DFT results

Task: estimate the r²SCAN result for FeNi2Pt (P4/mmm).
Answer: iron 3d density of states at the Fermi energy per eV per iron atom 0.36, nickel 3d density of states at the Fermi energy per eV per nickel atom 0.63 and platinum 5d density of states at the Fermi energy per eV per platinum atom 0.24

Q: What does r²SCAN give for LaFe9Al2 (No. 127)?
A: The lanthanum 5d density of states at the Fermi energy per eV per lanthanum atom is 0.70, the lanthanum 4f density of states at the Fermi energy per eV per lanthanum atom is 0.085, the iron 3d density of states at the Fermi energy per eV per iron atom is 0.72 and the aluminum 3p density of states at the Fermi energy per eV per aluminum atom is 0.29.

Task: estimate the r²SCAN result for Ca5Ir2Bi (I4/mcm).
Answer: calcium 3d density of states at the Fermi energy per eV per calcium atom 0.24, iridium 5d density of states at the Fermi energy per eV per iridium atom 0.22, bismuth 6s density of states at the Fermi energy per eV per bismuth atom 0.033 and bismuth 6p density of states at the Fermi energy per eV per bismuth atom 0.19

Task: estimate the r²SCAN result for V4AuAl3 (No. 71).
Answer: vanadium 3d density of states at the Fermi energy per eV per vanadium atom 0.87, gold 5d density of states at the Fermi energy per eV per gold atom 0.15 and aluminum 3p density of states at the Fermi energy per eV per aluminum atom 0.15

Q: What does r²SCAN give for Ti3C2N (No. 71)?
A: The titanium 3d density of states at the Fermi energy per eV per titanium atom is 0.38, the carbon 2p density of states at the Fermi energy per eV per carbon atom is 0.11 and the nitrogen 2p density of states at the Fermi energy per eV per nitrogen atom is 0.098.

Q: What does r²SCAN give for CrCo4Al5 (No. 123)?
A: The chromium 3d density of states at the Fermi energy per eV per chromium atom is 0.43, the cobalt 3d density of states at the Fermi energy per eV per cobalt atom is 0.32 and the aluminum 3p density of states at the Fermi energy per eV per aluminum atom is 0.11.

Q: What does r²SCAN give for Ti3Fe8Al (No. 156)?
A: The titanium 3d density of states at the Fermi energy per eV per titanium atom is 0.50, the iron 3d density of states at the Fermi energy per eV per iron atom is 0.46 and the aluminum 3p density of states at the Fermi energy per eV per aluminum atom is 0.30.

Task: estimate the r²SCAN result for MgHfPdAu (No. 216).
Answer: hafnium 5d density of states at the Fermi energy per eV per hafnium atom 1.09, palladium 4d density of states at the Fermi energy per eV per palladium atom 0.23 and gold 5d density of states at the Fermi energy per eV per gold atom 0.11